First-principles data

We ran r²SCAN on PuNpSr₂N₄ (P2/m) and found that its cohesive energy is 5.14 eV/atom, its density is 8.89 g/cm³ and its formation energy with spin-orbit coupling is -1.367 eV/atom.

We ran r2SCAN+rVV10 on Cr(N₂H₅)₂(SO₄)₂ (chromium(II) hydrazinium sulfate) (P1̄) and found that its highest phonon frequency is 3438 cm-1, its highest longitudinal phonon frequency at gamma is 3438 cm-1, its mean phonon frequency is 1054 cm-1, its Debye temperature of the mean phonon frequency is 2021 K, its widest phonon gap is 1379 cm-1 and its zero point energy is 196.0 meV/atom.